Simulation summary

crystal; space group; system; theory; remark; result
Ba₂Pt₆ZnSn; C2/m, monoclinic; -; r²SCAN; -; "mean Ba Bader volume 25.9 Å3; mean Pt Bader volume 24.0 Å3; mean Zn Bader volume 14.0 Å3; mean Sn Bader volume 19.6 Å3"
AuSi; Immm, orthorhombic; -; HSE06; -; lowest q = 0 optical phonon frequency ν_opt (minus sign if imaginary) 45.02 cm^-1
La2Pt4As3P; P-4m2; -; r²SCAN; -; mean interband ε″ (800–2500 nm) 29
MgCu₂Ga; P4/mmm, tetragonal; -; SevenNet-l3i5 (machine-learned potential); doubtful: it relaxed to a cell whose proportions differ from the given one's by over 8%; lowest q = 0 optical phonon frequency ν_opt (minus sign if imaginary) 110.0 cm^-1
CsCuIBr₆; P1, triclinic; -; r2SCAN+rVV10; -; "electric field gradient Vzz at Cs -5.17 ×10²¹ V/m²; η of the EFG at Cs 0.40; absolute value of the nuclear quadrupole coupling constant of cesium 0.429 MHz; maximum cesium nuclear quadrupole resonance (NQR) frequency 0.090 MHz; electric field gradient Vzz at Cu -11.5 ×10²¹ V/m²; η of the EFG at Cu 0.43"
TaNb₃; Fm3̄m, cubic; -; r²SCAN; -; "shear modulus G 39.4 GPa; E 110 GPa; transverse contraction ratio 0.40; density ρ 10.6 g/cm³; bulk modulus of elasticity 182 GPa; universal anisotropy 0.58"
GaAsO₄; Cmcm, orthorhombic; -; r²SCAN; -; "nearest-neighbour bond length d(As–O) 1.66 Å; nearest-neighbour bond length d(Ga–O) 1.88 Å"
Hf₃VIr₁₂; P4/mmm, tetragonal; -; r²SCAN; -; "mean Hf Bader volume 10.8 Å3; mean V Bader volume 8.5 Å3; mean Ir Bader volume 16.5 Å3"
Rb3Rh2O4; Cmcm; -; r²SCAN; -; heat of formation -1.19 eV/atom
AgPdAuF₆; P4₂nm, tetragonal; -; r2SCAN+SOC; -; band gap Eg including spin-orbit coupling (r2SCAN) 0.46 eV
Hf₃Ru₂Zn; P4/mmm, tetragonal; -; r²SCAN; -; bulk modulus B 174 GPa
diamond-cubic Ge; Fd3̄m, cubic; lithium-tin pair (Liᵢ–Sn_Ge); HSE06; -; total magnetization for charge state q = +1 0 μB
ZnSO₄; Pnma, orthorhombic; -; r²SCAN; -; "3d-projected electron count per Zn site in the occupied bands 10; occupied Zn 3d band center relative to the valence band maximum -4.15 eV; 3p-projected electron count per S site in the occupied bands 1.2; occupied S 3p band center relative to the valence band maximum -6.45 eV; 2p-projected electron count per O site in the occupied bands 5.0; occupied O 2p band center relative to the valence band maximum -3.26 eV"
Ba₃Ag₂Te₄; C2/m, monoclinic; -; r2SCAN+rVV10; -; stiffness coefficient c46 3.6 GPa
Ta2Ni3; P4/nmm; (100) surface, 6.3 Å film; HSE06; -; theoretical bandgap 0.00 eV
WNiP₂; P6₃/mmc, hexagonal; -; PBEsol+SOC; -; "EPC constant λ 0.30; percentage of the electron-phonon coupling constant λ from the three lowest branches 50 %; superconducting transition temperature 0.00 K; anisotropic superconducting transition temperature 0.00 K; electronic specific heat coefficient γ including electron-phonon enhancement 3.1 mJ/(K² mol of formula units); N(EF) for both spins 0.25 per eV per atom"
La6Sb5P; C2/m; -; r2SCAN+rVV10; -; "shear modulus G 35.0 GPa; E 87.9 GPa; transverse contraction ratio 0.25; density ρ 6.07 g/cm³; bulk modulus of elasticity 59.6 GPa; universal anisotropy 1.3"
BaSrS₂O₈; R3̄, rhombohedral; at 10 gigapascals; HSE06; -; "unit cell dimension a 4.995 Å; c-axis length 21.23 Å; density ρ 4.529 g/cm³; mean nearest-neighbor separation 1.654 Å; shortest Ba–X distance (X in the first shell) 2.710 Å; maximum first-shell Ba–neighbour separation r_max 2.891 Å"
Fe(TeO₃)F; P2₁/c, monoclinic; -; r2SCAN+U shifted to the HSE06 gap; -; "photon energy at which the direct absorption coefficient reaches 1 μm⁻¹ 3.71 eV; theoretical absorption threshold measured from the band-gap energy 0.08 eV; photon energy at which the direct absorption coefficient reaches 10 μm⁻¹ 3.80 eV; direct contribution to the absorption coefficient at 589 nm 0.00 per μm; ideal solar cell efficiency η (thickness L = 0.5 μm, direct absorption) 0.5 %"
MgNi₂O₄; P1̄, triclinic; -; r2SCAN+U shifted to the HSE06 gap; -; "refractive index for 589 nm light polarised at an angle of 43° to the a-axis 2.19; n(589 nm) at 42° from c 2.69; refractive index for 589 nm light polarised at an angle of 4° to the b-axis 3.26"
Ta5Si0.75Ga2.25; I4/mcm; random alloy; r²SCAN; -; "mixing energy -14.2 meV/atom; regular solution parameter Ω -0.202 eV per shared site; density ρ 13.69 g/cm³; excess volume relative to Vegard's law 0.0 %"
Ba3NbO6; P1; -; r2SCAN and HSE06; -; "wavenumber ν̃ of the most intense IR line 446 cm^-1; integrated intensity of the strongest infrared absorption band 1409 km/mol; IR intensity summed over all modes 8694 km/mol; maximum polar-mode LO frequency ωLO 746 cm^-1"
Ca3AsCl3; Pm-3m; interstitial Cl, in the growth that favours it most; r2SCAN+rVV10 with HSE06 band edges; further charges may be stable; ΔHf (EF = E_VBM + Eg/2) 0.92 eV
Cu₃AsS₄; Pmn2₁, orthorhombic; -; r²SCAN; -; electron band mass 0.16 m_0